Within r2SCAN+rVV10, W2TeSe3 [P-6m2] is found to have a W–Se nearest-neighbor distance of 2.54 Å and a W–Te nearest-neighbor distance of 2.70 Å.
Fe3Rh3Si2 [R3m] was studied in r2SCAN with spin–orbit coupling, where its anisotropy energy E_ani equals 0.019 meV per magnetic atom and its μ₀M_spin equals 1.22 T.
Within r2SCAN+rVV10, 39.8Ta2O5-43.8TiO2-12.5Al2O3-3.9Nb2O5 glass (mol%) (remark: a learned potential made the glass) is found to have a c_v (harmonic, 100 K) of 0.153 J g⁻¹ K⁻¹, a c_v (harmonic, 150 K) of 0.233 J g⁻¹ K⁻¹, a c_v (harmonic, 200 K) of 0.297 J g⁻¹ K⁻¹, a c_v (harmonic, 250 K) of 0.347 J g⁻¹ K⁻¹, a c_v (harmonic, 300 K) of 0.384 J g⁻¹ K⁻¹ and a c_v (harmonic, 400 K) of 0.434 J g⁻¹ K⁻¹.
CsAgFeF6 [Pnma] was studied in r2SCAN+U shifted to the HSE06 gap, where its computed absorption onset energy minus bandgap equals 0.00 eV, its direct absorption onset at α = 10 μm⁻¹ equals 2.52 eV, its α at 589 nm (direct transitions only) equals 0.00 per μm and its ideal solar cell efficiency for a 0.5 μm thick absorber with direct absorption only equals 12.6 %.